First-principles data

[RPA+ on r²SCAN's orbitals] 3C-SiC, migration of the magnesium interstitial, q = +2 (remark: this method missed its lab check): migration energy E_m for 3D transport = 2.65 eV